DFT results

crystal & space group & functional & remark & result \\
\hline
La$_{8}$CoNi$_{2}$Ru & P2/m & r²SCAN & - & unit cell volume 369.2 Å³; number of atoms in the cell 12 \\
Sr3Co2O6 & Imm2 & r2SCAN+U & - & unit cell volume 299.2 Å³; number of formula units Z 2 \\
Ca$_{3}$Zr$_{2}$TiN$_{6}$ & C2/m & HSEsol+SOC & - & unit cell volume 296.4 Å³; number of atoms in the cell 24 \\
Hf$_{4}$CoSi & I422 & r²SCAN & - & unit cell volume 219.5 Å³; number of atoms in the cell 12 \\
boron phosphide & P6$_{3}$/mmc & SevenNet-l3i5 (machine-learned potential) & doubtful: it relaxed to a cell whose proportions differ from the given one's by over 8% & cell volume 41.75 Å³; number of atoms in the cell 4 \\
CaTiO$_{2}$ & P6$_{3}$/mmc & HSE06 & - & volume of the conventional unit cell (8 atoms) 88.48 Å³; volume per atom 11.06 Å³ \\
ordered Si$_{0.5}$Ge$_{0.5}$ & P$\bar{3}$m1 & r2SCAN-L & - & cell volume V (8 atoms) 170.6 Å³ \\
ordered Ga$_{0.25}$Al$_{0.75}$P$_{0.5}$Sb$_{0.5}$ & R3m & LDA & - & unit-cell volume (hexagonal axes, 24 atoms) 579.4 Å³; volume per atom 24.14 Å³ \\